DFT (r2SCAN) run on tetragonal CoMn3N4 (I-42m) finished: real dielectric function ε1(633 nm) = 2.9, imaginary part of the relative permittivity at 633 nm = 13
DFT (r2SCAN) run on monoclinic YCuMgSe3 (P2_1/m) finished: average Bader volume of Y = 15.4 Å^3, average Bader volume of Cu = 12.9 Å^3, average Bader volume of Mg = 6.0 Å^3, average Bader volume of Se = 31.5 Å^3
DFT (r2SCAN) run on orthorhombic Sc2Ni3Zn4 (Fmmm) finished: Sc-site Vzz = 0.99 ×10²¹ V/m², asymmetry parameter of the electric field gradient at Sc = 0.16, abs(CQ) for Sc = 5.28 MHz, frequency of the uppermost Sc NQR line = 1.13 MHz, Zn-site Vzz = 3.51 ×10²¹ V/m², asymmetry parameter of the electric field gradient at Zn = 0.91
r2SCAN with HSE06's shift run on amorphous SiN (atomic ratio Si:N = 56:44, density 2.637 g/cm³) (remark: a learned potential made the glass; this method failed a lab check: refractive index) finished: refractive index at 633 nm = 2.780